First-principles data

| formula | symmetry | functional | volume of the unit cell [Å³] | number of formula units Z |
|---|---|---|---|---|
| Li3MnB3O7 | P-1 | PBE+U | 287.0 | 2 |